Q: What does r2SCAN meta-GGA give for Zr6C3O2 (C2/m)?
A: The cell volume V is 303.2 Å³, the number of formula units Z is 2 and the volume per atom is 13.78 Å³.

Q: What does r2SCAN meta-GGA give for FeTaO4 (C2/m)?
A: The volume of the unit cell (Z = 4) is 307.9 Å³.